First-principles data

According to DFT (r2SCAN), BaTaAsO₂ (P4/mmm) has a unit cell volume of 89.91 Å³, a number of formula units Z of 1 and a volume per atom of 17.98 Å³.
According to optB86b-vdW, Cs₂LiGaAs₂ (Ibam) has a unit cell volume (Z = 4) of 691.4 Å³.
At the DFT (PBE) level, Co (Fm-3m) shows a unit cell volume of 43.39 Å³ and a number of atoms in the cell of 4.
At the r²SCAN+rVV10 level, ordered Hg₀.₅Zn₀.₅S (I4̄2d) shows a unit cell volume (16 atoms) of 354.9 Å³.